Calculated properties

Within r2SCAN meta-GGA, tetragonal MgNiAu₂ (#123) is found to have a DOS(E_F) (with SOC) of 0.25 per eV per atom.